{"formula": "(112̄0)-oriented Al1 Cu2 Sc4 Zn1 surface", "sg": "No. 166", "case": "t_film = 7.0 Å", "xc": "HSE06", "DOS near EF (about ±0.2 eV) [states/eV per atom]": 0.661}
{"formula": "TaMoPt2Al4", "sg": "Pmmm", "xc": "BEEF-vdW", "DOS near EF (about ±0.2 eV) [states/eV per atom]": 0.598}
{"formula": "ScNi2Si2", "sg": "I4/mmm", "xc": "HISS", "DOS near EF (about ±0.2 eV) [states/eV per atom]": 0.419}
{"formula": "Mo1 Ru1 Ti1 V1", "sg": "No. 216", "xc": "SCAN", "DOS near EF (about ±0.2 eV) [states/eV per atom]": 0.754, "⟨vF⟩ [10⁵ m/s]": 4.297}
{"formula": "(110)-oriented Mg1 Rh2 Si1 surface", "sg": "No. 225", "case": "t_film = 8.4 Å", "xc": "r2SCAN+D3(BJ)", "DOS near EF (about ±0.2 eV) [states/eV per atom]": 0.433}
{"formula": "Sn1 Ta1", "sg": "No. 139", "case": "same cell size and shape as VSn", "xc": "OFR2", "DOS near EF (about ±0.2 eV) [states/eV per atom]": 0.796, "⟨vF⟩ [10⁵ m/s]": 3.849}
{"formula": "Ag3 Al3 Co2", "sg": "No. 123", "case": "under 10 GPa", "xc": "WC", "DOS near EF (about ±0.2 eV) [states/eV per atom]": 0.443, "degree of spin polarisation around EF [%]": 9.12, "largest on-site spin moment [μ_B]": 0.428}
{"formula": "Ge1 Si5 Sn2", "sg": "No. 156", "case": "+1.6% biaxial strain parallel to (0001), zero out-of-plane strain", "xc": "r2SCAN", "DOS near EF (about ±0.2 eV) [states/eV per atom]": 0.038, "strain energy [meV per atom]": 6.744, "mean in-plane stress σ∥ (positive = tensile) [GPa]": 2.756}
{"formula": "Al1 Cu1 Ta1", "sg": "No. 74", "xc": "optB88-vdW", "DOS near EF (about ±0.2 eV) [states/eV per atom]": 0.527}
{"formula": "C1 Mn3 Zn1", "sg": "No. 221", "case": "+2.4% biaxial strain parallel to (110), zero out-of-plane strain", "experiment": "unstrained C1 Mn3 Zn1 (cubic, Pm-3m): ordered moment = 1.6 μB (for Mn, ferromagnetic cubic phase, between 233 K and 380 K)", "xc": "PBEsol", "DOS near EF (about ±0.2 eV) [states/eV per atom]": 0.720, "degree of spin polarisation around EF [%]": -20.41, "largest on-site spin moment [μ_B]": 2.181, "mean in-plane stress σ∥ (positive = tensile) [GPa]": 6.049}
{"formula": "YCu5Sb", "sg": "P4/mmm", "case": "on the lattice of YPd5Sb", "xc": "r2SCAN", "DOS near EF (about ±0.2 eV) [states/eV per atom]": 0.492}
{"formula": "Co1 Ge3 La1", "sg": "No. 107", "case": "biaxially strained by +1% in the (001) plane", "xc": "r2SCAN-L", "DOS near EF (about ±0.2 eV) [states/eV per atom]": 0.396}
{"formula": "Mo2 Nb1 S3 Se1 Te2", "sg": "No. 8", "xc": "rVV10", "DOS near EF (about ±0.2 eV) [states/eV per atom]": 0.376}
{"formula": "Ag3 Bi1 In1 Sn3", "sg": "No. 25", "xc": "PBEsol", "DOS near EF (about ±0.2 eV) [states/eV per atom]": 0.441}
{"formula": "CoGaGe", "sg": "F-43m", "case": "(110) surface, 9.8 Å film", "xc": "HSE06", "DOS near EF (about ±0.2 eV) [states/eV per atom]": 0.427}
{"formula": "Ag1 Eu1 F1 Se1", "sg": "No. 129", "case": "+3% strain along [110], no Poisson relaxation", "xc": "r2SCAN", "DOS near EF (about ±0.2 eV) [states/eV per atom]": 2.451, "degree of spin polarisation around EF [%]": 99.31, "largest on-site spin moment [μ_B]": 6.815, "strain energy [meV per atom]": 5.240, "applied uniaxial stress (σ > 0 for tension) [GPa]": 2.684}
{"formula": "F6 Li1 Rh1", "sg": "No. 148", "xc": "r2SCAN", "DOS near EF (about ±0.2 eV) [states/eV per atom]": 0.641, "degree of spin polarisation around EF [%]": -100, "largest on-site spin moment [μ_B]": 1.079}
{"formula": "Fe4 Hf1 Zr1", "sg": "No. 216", "case": "same cell size and shape as HfFe₄Pd", "xc": "HSE06", "DOS near EF (about ±0.2 eV) [states/eV per atom]": 0.322, "degree of spin polarisation around EF [%]": 40.76, "largest on-site spin moment [μ_B]": 2.836}
{"formula": "Pd5Ag2Te", "sg": "I4mm", "case": "-1.2% uniaxial strain along [001]", "xc": "mBEEF", "DOS near EF (about ±0.2 eV) [states/eV per atom]": 0.422}
{"formula": "Ta1 W1", "sg": "No. 65", "xc": "LDA", "DOS near EF (about ±0.2 eV) [states/eV per atom]": 0.682, "⟨vF⟩ [10⁵ m/s]": 7.053, "free-carrier plasma energy averaged over all directions [eV]": 8.210, "⟨ρλ⟩ (orientational average) [10⁻¹⁶ Ω m²]": 6.309}
{"formula": "P2 Sb2 Ti3 Zr1", "sg": "No. 156", "xc": "PBEsol", "DOS near EF (about ±0.2 eV) [states/eV per atom]": 0.316, "shear modulus (VRH average) [GPa]": 74.99, "Hill Young's modulus EH [GPa]": 187.5, "C11 [GPa]": 191.6, "C12 [GPa]": 79.75, "C13 [GPa]": 95.61}
{"formula": "Bi2 P1 Ta6", "sg": "No. 189", "xc": "LDA", "DOS near EF (about ±0.2 eV) [states/eV per atom]": 0.563}
{"formula": "Ba1 Ir1 O2", "sg": "No. 63", "case": "biaxially strained by +1% in the (010) plane", "xc": "PBEsol", "DOS near EF (about ±0.2 eV) [states/eV per atom]": 0.401, "strain energy [meV per atom]": 1.625, "mean in-plane stress σ∥ (positive = tensile) [GPa]": 1.655}
{"formula": "Al5 Rh1 Ti2", "sg": "No. 65", "xc": "mBEEF", "DOS near EF (about ±0.2 eV) [states/eV per atom]": 0.550}
{"formula": "Ge1 Ni3 Si1 Ti1", "sg": "No. 187", "xc": "mBEEF", "DOS near EF (about ±0.2 eV) [states/eV per atom]": 0.646}
{"formula": "Cd1 Sb2", "sg": "No. 98", "case": "biaxially strained by +1.5% in the (110) plane", "xc": "MS2", "DOS near EF (about ±0.2 eV) [states/eV per atom]": 0.102}
{"formula": "C1 N2 Ta6", "sg": "No. 149", "xc": "PBEsol", "DOS near EF (about ±0.2 eV) [states/eV per atom]": 0.296, "shear modulus (VRH average) [GPa]": 163.2, "Hill Young's modulus EH [GPa]": 414.3, "C11 [GPa]": 508.4, "C12 [GPa]": 183.2, "C13 [GPa]": 196.8}
{"formula": "Al2 Ca1 Mg4 Sn2 Sr1", "sg": "No. 38", "xc": "PBEsol", "DOS near EF (about ±0.2 eV) [states/eV per atom]": 0.276, "shear modulus (VRH average) [GPa]": 30.77, "Hill Young's modulus EH [GPa]": 74.79, "Poisson's ratio (Voigt–Reuss–Hill average)": 0.215, "polycrystalline longitudinal elastic wave velocity vl [km s⁻¹]": 5.015, "polycrystalline transverse sound velocity [km s⁻¹]": 3.021}
{"formula": "Pt4Cu3", "sg": "R3", "xc": "r2SCAN-L", "DOS near EF (about ±0.2 eV) [states/eV per atom]": 0.798}
{"formula": "Cr1 W3", "sg": "No. 65", "xc": "HSE06", "DOS near EF (about ±0.2 eV) [states/eV per atom]": 0.366, "⟨vF⟩ [10⁵ m/s]": 7.112}
{"formula": "Ag1 Au4 Ti1", "sg": "No. 12", "case": "same cell size and shape as HfAu₄Ag", "xc": "optB88-vdW", "DOS near EF (about ±0.2 eV) [states/eV per atom]": 0.642}
{"formula": "Ag2 Al2 Ba1", "sg": "No. 129", "xc": "r2SCAN+SOC", "DOS near EF (about ±0.2 eV) [states/eV per atom]": 0.623}